DFT results

- Ba2HfO6Zr [P4/mmm]: WC unit cell volume 145.6 Å³, number of atoms in the cell 10
- AgMgPdZn [F-43m]: rSCAN unit cell volume 249.8 Å³, number of atoms in the cell 16